At the HSEsol level, ordered Cd0.5Zn0.5SnO3 (P-1) shows a cell volume of 245.2 Å³ and a number of atoms in the cell of 20.

According to r2SCAN, MgPb3Se4 (R-3m) has a volume of the conventional unit cell (hexagonal axes, 24 atoms) of 652.8 Å³.

According to PET-OMat-S (machine-learned potential), Ca2AuN (Cmcm) has a unit cell volume of 323.1 Å³ and a number of formula units Z of 4.

According to r²SCAN+rVV10, LaRhH (Cmcm) has a volume of the unit cell (12 atoms) of 196.4 Å³.

At the PBE+U level, Sr2MnBiO6 (Fm-3m) shows a volume of the unit cell of 552.8 Å³, a number of formula units Z of 4 and a volume per atom of 13.82 Å³.

According to AM05, Y2Sc3AlN6 (Cm) has a conventional cell volume of 288.2 Å³ and a number of formula units Z of 2.

At the r²SCAN+rVV10 level, GaRh12Sb11Se12 (P3) shows a unit cell volume of 709.9 Å³, a number of atoms in the cell of 36 and a volume per atom of 19.72 Å³.

According to r2SCAN, MoN2Ti (P-6m2) has a cell volume V (4 atoms) of 38.84 Å³.

According to r2SCAN, Ir2LaZn2 (P4/mmm) has a unit cell volume (5 atoms) of 94.55 Å³.

At the r²SCAN+rVV10 level, F6NO2Os (Cmmm) shows a volume of the conventional unit cell (Z = 2) of 252.4 Å³.

At the SevenNet-0 (machine-learned potential) level, CaNi5 (P6/mmm) shows a unit cell volume (Z = 1) of 81.89 Å³ and a volume per atom of 13.65 Å³.

According to HSEsol, CoH6KZn (P312) has a unit-cell volume (9 atoms) of 94.43 Å³.

According to BLYP, reidite-type hafnium(IV) silicate has a conventional cell volume (24 atoms) of 245.0 Å³.

At the r2SCAN level, CaP2Zn2 (P-3m1) shows a volume of the unit cell (5 atoms) of 95.19 Å³.

At the PBE level, potassium metatantalate (R3m) shows a volume of the unit cell (hexagonal axes, 15 atoms) of 196.2 Å³.

According to PET-MAD-S 1.6+D3(BJ) (machine-learned potential), rocksalt common salt (Fm-3m) has a unit cell volume of 171.1 Å³, a number of atoms in the cell of 8 and a volume per atom of 21.38 Å³.